With r²SCAN+rVV10, we obtain for Hf2TaMoS8 (P3m1) a cell volume of 245.1 Å³ and a number of formula units Z of 1. With HISS, we obtain for Sr2Ca2Zn2BiAs3 (Cm) a cell volume of 532.0 Å³ and a number of formula units Z of 2. With DFT (r2SCAN), we obtain for Ba2HfPtO6 (Fm-3m) a cell volume (Z = 4) of 548.8 Å³. Calculations on SrLaRu4As4 (C2/m) with DFT (r2SCAN) yield a cell volume of 388.8 Å³ and a number of atoms in the cell of 20. With PET-OMat-S (machine-learned potential), we obtain for CaLa2Ag5Au (Amm2) a cell volume of 445.9 Å³, a number of atoms in the cell of 18 and a volume per atom of 24.77 Å³. Calculations on Fe2PdPt3Ni2 (Pmmm) with DFT-PBEsol yield a cell volume (8 atoms) of 105.5 Å³. With DFT-PBEsol, we obtain for scheelite-type HfSiO4 (I4_1/a) a cell volume of 231.9 Å³ and a number of atoms in the cell of 24. Calculations on LiFeVF6 (P4_2nm) with PBE+U yield a cell volume of 214.4 Å³ and a number of formula units Z of 2.